[hybrid DFT (HSE06)] Sn₂PbGeSe₂Te₂ (Pm): computed bandgap energy = 0.6 eV
[r2SCAN+rVV10] Rb₆OsP₄ (P6₃mc): computed bandgap energy = 0.1 eV
[DD-RSH-CAM with spin-orbit coupling] Bi₂Si₃O₉ (P6₃/m): computed bandgap energy = 6.3 eV
[DFT (r2SCAN)] Li₂ZnN₂H₂ (Pbcn): computed bandgap energy = 2.3 eV
[optB86b-vdW] SrSiV₂O₈(10-10) slab (P-3), 9.2 Å thin film: computed bandgap energy = 2.7 eV
[hybrid DFT (HSE06)] Sr₂GaBr (P2₁/m): computed bandgap energy = 0.1 eV
[hybrid DFT (HSE06)] Sr4HfO6 (R-3c): computed bandgap energy = 5.4 eV
[DFT (r2SCAN)] Mg2Rh4In2B (I4/mmm): computed bandgap energy = 0.0 eV
[DFT (r2SCAN)] Fe₄Co₄PtGa (P4/mmm): computed bandgap energy = 0.0 eV
[hybrid DFT (HSE06)] Zn₂AsI (I-42d): computed bandgap energy = 2.3 eV
[hybrid DFT (HSE06)] TlTi₅Se₈ (C2/m): computed bandgap energy = 0.5 eV
[hybrid DFT (HSE06)] Ti₂CuAg₃ (P-6m2), (11-20) biaxial strain, ε = -0.75%: computed bandgap energy = 0.0 eV
[DFT (r2SCAN)] Na₃VO₃S (R3c): computed bandgap energy = 3.4 eV
[hybrid DFT (HSE06)] Na₃Mg₂SbS₆ (C2/m): computed bandgap energy = 2.0 eV
[HISS] CsMnBiCl₆(11-20) slab (P312), 13.7 Å thin film: computed bandgap energy = 4.8 eV
[B3LYP] RaSrSTe (R3m), +1% uniaxial strain parallel to [0001]: computed bandgap energy = 3.0 eV
[mBEEF] Ti₆SnBi₂ (P-62m): computed bandgap energy = 0.0 eV
[DFT (r2SCAN)] HfPd₂Zn₃ (P4mm): computed bandgap energy = 0.0 eV
[hybrid DFT (HSE06)] Al₅P₃BiSb (R3m), +1.8% shear deformation between [1-100] and [0001] (remark: doubtful): computed bandgap energy = 0.3 eV
[hybrid DFT (HSE06)] Cs₂Au₂Se₃ (C2/c): computed bandgap energy = 2.1 eV
[hybrid DFT (HSE06)] Sr₂Cu₄AgSb₃ (P-4m2): computed bandgap energy = 0.0 eV
[hybrid DFT (HSE06)] Au₂(SeO₃)₂(SeO₄) (Cmc2₁): computed bandgap energy = 2.7 eV
[DFT (r2SCAN)] SrAuAl (P213): computed bandgap energy = 0.0 eV
[hybrid DFT (HSE06)] CsTl2GaF6 (R-3m): computed bandgap energy = 5.8 eV
[r2SCAN+rVV10] Ag₂MgSnSeS₃ (Cm): computed bandgap energy = 0.8 eV
[hybrid DFT (HSE06)] Ti₃ZrC₂As₂ (P3m1): computed bandgap energy = 0.0 eV
[hybrid DFT (HSE06)] MnO₂ (manganese dioxide) (P4₂/m): computed bandgap energy = 3.2 eV; vs expt.: MnO2 (phase not stated): band gap = 0.25 eV
[DFT (r2SCAN)] Ba₂Zn₂Ga (C2/m): computed bandgap energy = 0.0 eV
[hybrid DFT (HSE06)] KRe₂O₄F₇ (P2/c): computed bandgap energy = 4.8 eV
[r2SCAN+D4] CaI2 (P-3m1): computed bandgap energy = 4.0 eV; vs expt.: band gap = 6.0 eV
[hybrid DFT (HSE06)] NaHBrCl (Cm): computed bandgap energy = 5.8 eV
[DFT (r2SCAN)] CsSbF₆ (cesium hexafluoroantimonate) (R-3m): computed bandgap energy = 6.3 eV